Ba3CaAu [Pm-3m] by r2SCAN → absorption cross section per particle volume (C_abs/V) for a small sphere immersed in water, 400 to 700 nm 69 μm²/μm³, absorption cross section per particle volume (C_abs/V) for a small sphere immersed in water, 700 to 1350 nm 5.7 μm²/μm³
NbNiPt5 [P4/mmm] by r2SCAN → absorption cross section per particle volume (C_abs/V) for a small sphere immersed in water, 400 to 700 nm 6.7 μm²/μm³, absorption cross section per particle volume (C_abs/V) for a small sphere immersed in water, 700 to 1350 nm 3.8 μm²/μm³
AlCaSn [P63/mmc] by r2SCAN → absorption cross section per particle volume (C_abs/V) for a small sphere immersed in water, 400 to 700 nm 9.1 μm²/μm³, absorption cross section per particle volume (C_abs/V) for a small sphere immersed in water, 700 to 1350 nm 1.6 μm²/μm³
Ni2SbSnZr2 [I-42d] by r2SCAN → absorption cross section per particle volume (C_abs/V) for a small sphere immersed in water, 400 to 700 nm 6.4 μm²/μm³, absorption cross section per particle volume (C_abs/V) for a small sphere immersed in water, 700 to 1350 nm 1.6 μm²/μm³
MoW2 [P-3m1] by r2SCAN → absorption cross section per particle volume (C_abs/V) for a small sphere immersed in water, 400 to 700 nm 9.8 μm²/μm³, absorption cross section per particle volume (C_abs/V) for a small sphere immersed in water, 700 to 1350 nm 5.2 μm²/μm³
AsCaSb [Cmcm] by r²SCAN+rVV10 → absorption cross section per particle volume (C_abs/V) for a small sphere immersed in water, 400 to 700 nm 22 μm²/μm³, absorption cross section per particle volume (C_abs/V) for a small sphere immersed in water, 700 to 1350 nm 3.1 μm²/μm³
pyrite-type As2Ni by r2SCAN → absorption cross section per particle volume (C_abs/V) for a small sphere immersed in water, 400 to 700 nm 7.4 μm²/μm³, absorption cross section per particle volume (C_abs/V) for a small sphere immersed in water, 700 to 1350 nm 2.2 μm²/μm³
NiVZn [I4mm] by r2SCAN → absorption cross section per particle volume (C_abs/V) for a small sphere immersed in water, 400 to 700 nm 12 μm²/μm³, absorption cross section per particle volume (C_abs/V) for a small sphere immersed in water, 700 to 1350 nm 5.0 μm²/μm³
Bi4SrTi3 [Fmmm] by r²SCAN+rVV10 → absorption cross section per particle volume (C_abs/V) for a small sphere immersed in water, 400 to 700 nm 15 μm²/μm³, absorption cross section per particle volume (C_abs/V) for a small sphere immersed in water, 700 to 1350 nm 3.5 μm²/μm³
Ag2AlMgZn [P3m1] by r2SCAN → absorption cross section per particle volume (C_abs/V) for a small sphere immersed in water, 400 to 700 nm 12 μm²/μm³, absorption cross section per particle volume (C_abs/V) for a small sphere immersed in water, 700 to 1350 nm 9.1 μm²/μm³
CuGa4IrY2 [Amm2] by r2SCAN → absorption cross section per particle volume (C_abs/V) for a small sphere immersed in water, 400 to 700 nm 15 μm²/μm³, absorption cross section per particle volume (C_abs/V) for a small sphere immersed in water, 700 to 1350 nm 5.3 μm²/μm³
Y6Cu5Ag [Cmmm] by r2SCAN → absorption cross section per particle volume (C_abs/V) for a small sphere immersed in water, 400 to 700 nm 31 μm²/μm³, absorption cross section per particle volume (C_abs/V) for a small sphere immersed in water, 700 to 1350 nm 6.4 μm²/μm³